Calculated properties

Within r²SCAN, the (001) Ge₄Ti₃Zr₂ surface (Pnma) is found to have a specific surface energy of 2.02 J m-2.
Within r²SCAN, the (202̄1) BNi₄Si surface (P6̄) (treated as non-magnetic) is found to have a specific surface energy of 2.34 J m-2.
Within r²SCAN, the (201) surface plane of OsSe₂ (osmium diselenide) (Pa3̄) is found to have a specific surface energy of 1.53 J m-2.
Within r2SCAN+U, the (102) α-tungsten trioxide surface (P4/ncc) is found to have a specific surface energy of 0.52 J m-2.